Q: What does r²SCAN give for cubic Re₃La₃O₁₁ in Pn3̄?
A: The cell volume V (Z = 4) is 845.9 Å³.